r²SCAN+D4 with independent particles and HSE06's gap, at 589 nm gives Au4BrCl3 (No. 25) (gap: HSE06, wavelength: 589, thickness: 500) a real part of the refractive index at 589 nm (provided the direct gap exceeds the photon energy) of 2.38 and a double refraction at 589 nm (if that is longer than the direct-gap wavelength) of 0.220.
r²SCAN with independent particles and HSE06's gap, at 589 nm predicts that Na2SnI4 (P-1) (gap: HSE06, wavelength: 589, thickness: 500) has a real part of the refractive index at 589 nm (provided the direct gap exceeds the photon energy) of 2.45 and a double refraction at 589 nm (if that is longer than the direct-gap wavelength) of 0.506.
r²SCAN+rVV10 with independent particles and HSE06's gap, at 589 nm predicts that PbTiO3 (R3m) (gap: HSE06, wavelength: 589, thickness: 500) has a real part of the refractive index at 589 nm (provided the direct gap exceeds the photon energy) of 2.61 and a double refraction at 589 nm (if that is longer than the direct-gap wavelength) of 0.121.
r²SCAN with independent particles and HSE06's gap, at 589 nm predicts that Sc4(SO3)(SO4)5 (P1) (gap: HSE06, wavelength: 589, thickness: 500) has a real part of the refractive index at 589 nm (provided the direct gap exceeds the photon energy) of 1.63 and a double refraction at 589 nm (if that is longer than the direct-gap wavelength) of 0.043.
r²SCAN with independent particles and HSE06's gap, at 589 nm gives the cesium sodium gallium phosphide Cs2NaGaP2 (No. 72) (gap: HSE06, wavelength: 589, thickness: 500) a real part of the refractive index at 589 nm (provided the direct gap exceeds the photon energy) of 2.84 and a double refraction at 589 nm (if that is longer than the direct-gap wavelength) of 0.271.
r²SCAN with independent particles and G0W0's gap, at 589 nm predicts that Th2YSiN5 (No. 130) (gap: G0W0, wavelength: 589, thickness: 500) has a real part of the refractive index at 589 nm (provided the direct gap exceeds the photon energy) of 2.73 and a double refraction at 589 nm (if that is longer than the direct-gap wavelength) of 0.048.
r²SCAN+rVV10 with independent particles and HSE06's gap, at 589 nm predicts that Ta3Li11O9F4 (No. 8) has a real part of the refractive index at 589 nm (provided the direct gap exceeds the photon energy) of 2.07.
r²SCAN with independent particles and HSE06's gap, at 589 nm predicts that BaBC3N3 (No. 167) (gap: HSE06, wavelength: 589, thickness: 500) has a real part of the refractive index at 589 nm (provided the direct gap exceeds the photon energy) of 2.21 and a double refraction at 589 nm (if that is longer than the direct-gap wavelength) of 0.514.
r²SCAN with independent particles and HSE06's gap, at 589 nm predicts that Li2C2O4 (No. 2) (gap: HSE06, wavelength: 589, thickness: 500) has a real part of the refractive index at 589 nm (provided the direct gap exceeds the photon energy) of 1.63 and a double refraction at 589 nm (if that is longer than the direct-gap wavelength) of 0.361.
r²SCAN+rVV10 with independent particles and HSE06's gap, at 589 nm gives Be3Ga7AlI16 (P1) (gap: HSE06, wavelength: 589, thickness: 500) a real part of the refractive index at 589 nm (provided the direct gap exceeds the photon energy) of 2.49 and a double refraction at 589 nm (if that is longer than the direct-gap wavelength) of 0.053.